Calculated properties

## Sn5Ge4Si (R3m)
MACE-MPA-0 (machine-learned potential) results
heat of formation: 0.1 eV per atom